BaHoFe2O5 (Pmma) by r2SCAN meta-GGA => magnetic ordering temperature in the mean-field approximation with 4f moments omitted 603 K, Curie-Weiss temperature ΘCW (4f moments not included) -522 K